DFT results

| Crystal | Symmetry | Functional | ΔH_f [eV atom⁻¹] |
|---|---|---|---|
| Ca7AgV8O16 | C2 | HSE06 | -2.59 |
| Ho3Co4Ge13 | Pm-3n | r²SCAN | -0.32 |
| NaRa2ReO6 | Fm-3m | r²SCAN | -2.50 |
| CaZnAl6 | P4/mmm | HSE06 | -0.09 |